| Formula | Space group | Functional | Result |
|---|---|---|---|
| cubic LaMgCuAg | F-43m | r2SCAN | crystal density 6.29 g/cc |
| tetragonal WPdNi2Ge2 | P4mm | r2SCAN | crystal density 11.29 g/cc; average nearest-neighbor distance 2.421 Å; length of lattice vector a 3.613 Å; c 6.230 Å; average distance from the W site to its 9 nearest neighbors 2.678 Å |
| MgWO4·H2O | C2/c | r2SCAN | crystal density 4.44 g/cc; formation energy ΔEcp relative to the most competing phases 34 meV per atom; cohesive energy 5.26 eV atom⁻¹ |
| triclinic CuMg3SbF5 | P1 | r2SCAN+rVV10 | crystal density 4.45 g/cc; formation energy ΔEcp relative to the most competing phases 72 meV per atom; cohesive energy 4.56 eV atom⁻¹; DOS at EF 0.07 per eV per atom |